Computed values

Compound	Space group	Theory	Minimum calcium–indium bond distance d_min [Å]	NN Ca–Ca separation [Å]
Ca5In	P4/mmm	r2SCAN meta-GGA	3.33	3.66